DFT results

| crystal | space group | functional | result |
|---|---|---|---|
| Ti2CO2 | P-6m2 | r2SCAN+rVV10 | unit cell volume 59.30 Å³; number of formula units Z 1 |
| GeO2S2Sr2 | C2/m | DFT (PBEsol) | unit cell volume 253.1 Å³; number of atoms in the cell 14 |
| hexagonal-diamond germanium | P63/mmc | CHGNet 0.3.0 (machine-learned potential) | unit cell volume 95.38 Å³; number of atoms in the cell 4 |
| MoRuS5 | I4mm | DFT (PBE) | unit cell volume (Z = 2) 436.4 Å³ |